formula, symmetry, functional, states at the Fermi level [per eV per atom]
TiTa₂Rh₉, "P4/mmm, #123", r²SCAN, 0.52
NiCu₂Au, "P4/mmm, #123", r²SCAN, 0.36
V₂WMoC₃, "Cm, #8", r²SCAN, 0.50
CeCuPH, P-3m1, r²SCAN, 0.29